Calculated properties

crystal & space group & method & energy above hull [meV/atom] & cohesive energy [eV/atom] & states at Fermi level [per eV per atom] & unenhanced Sommerfeld coefficient [mJ/(mol K²)] & density [g/cm³] & formation energy with spin-orbit coupling [eV/atom] \\
\hline
orthorhombic CoIrSc & Imma & DFT-r2SCAN & 95 & 5.95 & 0.61 & 4.32 & 10.77 & -0.655 \\
TiTaSi2Sb2 & P4mm & DFT-r2SCAN & 46 & 4.92 & 0.29 & 4.02 & 8.12 & -0.410 \\